DFT results

SnV$_2$O$_6$ in P-31m, No. 162 by DFT (r2SCAN) -> magnetic moment per formula unit 2.00 μB
MoTcB$_2$C in P6$_3$mc, No. 186 by DFT (r2SCAN) -> magnetic moment per formula unit 0.00 μB
CoBO$_3$ in R-3c, No. 167 by r2SCANh -> total magnetic moment per formula unit 0.00 μB
MnBO$_3$ in R-3c, No. 167 by PW91 (remark: another spin order may be lower) -> total magnetic moment 4.0 μB/formula unit
Dy$_2$O$_2$(SO$_4$) in C2/c, No. 15 by DFT (r2SCAN) (remark: 4f moments left out) -> magnetic moment 0.00 μB per formula unit
Pt$_2$Ag$_3$ in P6$_3$/mmc, No. 194 by r2SCAN+rVV10 -> net magnetic moment 0.00 μB per formula unit
Fe2Au6Ni in C2/m by WC (remark: another spin order may be lower) -> magnetic moment 6.88 μB per formula unit
CaCuO$_2$ in P4/mmm, No. 123 by hybrid DFT (HSE06) -> total magnetic moment per formula unit 0.00 μB
Rb$_2$CoF$_4$ in I4/mmm, No. 139 by r2SCAN-L (remark: other calculations of this phase find no net moment) -> net moment 3.00 μB/formula unit
defect chalcopyrite CdIn2Te4 in I-4 by r2SCAN+rVV10 -> net magnetic moment 0.00 μB/formula unit
tetragonal NaCoTi2O6 in P4mm by DFT (r2SCAN) (remark: another spin order may be lower) -> magnetic moment 2.0 μB per formula unit
GeSiTe$_3$ in R-3, No. 148 by r2SCAN+D4 -> magnetic moment 0.00 μB per formula unit
CrAg$_3$S$_4$ in P-43m, No. 215 by DFT (r2SCAN) (remark: another spin order may be lower) -> net moment 1.19 μB/formula unit
pyrochlore Y$_2$Ti$_2$O$_7$ by DFT (r2SCAN) -> total spin moment 0.00 μB per formula unit
Pb$_3$SnRu$_2$O$_9$ in P4/mmm, No. 123 by DFT (PBE) (remark: another spin order may be lower) -> net moment 3.75 μB/formula unit
TiTa2VS8 in P2/m by vdW-DF2 (remark: another spin order may be lower) -> magnetic moment 1.59 μB/formula unit
Fe$_3$GaO$_6$ in Cm, No. 8 by r2SCAN+U -> magnetic moment 5.0 μB per formula unit
Ba$_2$SrSb$_2$ in Pnma, No. 62 by DFT (r2SCAN) -> total magnetic moment 0.00 μB per formula unit
Hg$_2$TeS in R3m, No. 160 by r2SCAN+rVV10 -> total magnetic moment per formula unit 0.00 μB
Ag5CrCl8 in Cmmm by r2SCAN+U (remark: the magnetic order is undecided) -> total magnetic moment per formula unit 0.00 μB
Ag$_4$Ta$_7$(PF$_6$)F$_{42}$ in P1, No. 1 by r2SCAN+D4 (remark: the magnetic order is undecided) -> magnetic moment per formula unit 4.00 μB
Mn6In2CN in P4/mmm by DFT (PBEsol) (remark: another spin order may be lower) -> total magnetic moment 7.78 μB/formula unit
zinc-blende ZnS by r2SCAN+rVV10 -> total spin moment per formula unit 0.00 μB
TlCuHfSe$_3$ in Cmcm, No. 63 by hybrid DFT (HSE06) -> total magnetic moment 0.00 μB/formula unit